Simulation summary

Sc$_{6}$Co$_{2}$Ir (No. 71)
functional: r²SCAN
D(E$_{F}$) with spin-orbit interaction: 0.75 per eV per atom
E$_{coh}$ with spin-orbit coupling: 4.80 eV/atom

L12 LaPb$_{3}$
functional: r²SCAN
D(E$_{F}$) with spin-orbit interaction: 0.94 per eV per atom

TiV$_{2}$W (No. 216)
functional: r²SCAN
D(E$_{F}$) with spin-orbit interaction: 0.91 per eV per atom
E$_{coh}$ with spin-orbit coupling: 5.36 eV/atom

Sb$_{3}$Te$_{2}$S$_{2}$ (No. 12)
functional: r2SCAN+rVV10
D(E$_{F}$) with spin-orbit interaction: 0.25 per eV per atom

Pt3In2Bi (Cmcm)
functional: r²SCAN
D(E$_{F}$) with spin-orbit interaction: 0.42 per eV per atom

MnPdAu$_{2}$ (No. 119)
functional: r²SCAN
D(E$_{F}$) with spin-orbit interaction: 0.29 per eV per atom

La$_{2}$MgPt$_{2}$ (No. 127)
functional: r²SCAN
D(E$_{F}$) with spin-orbit interaction: 0.67 per eV per atom
E$_{coh}$ with spin-orbit coupling: 4.96 eV/atom

CuMo$_{6}$Te$_{6}$ (No. 5)
functional: r2SCAN+rVV10
D(E$_{F}$) with spin-orbit interaction: 0.34 per eV per atom